DFT results

* Sm$_{2}$Cr$_{2}$C$_{3}$ [C2/m, #12]: DFT (r2SCAN) shear modulus 65.0 GPa, Young's modulus 170 GPa, Poisson ratio 0.31, density 7.40 g/cm³, hydrostatic bulk modulus 144 GPa, universal anisotropy index 0.84
* Au2CuGa [Fm-3m]: DFT (r2SCAN) shear modulus 16.1 GPa, Young's modulus 46.6 GPa, Poisson ratio 0.45, density 14.2 g/cm³, hydrostatic bulk modulus 143 GPa, universal anisotropy index 37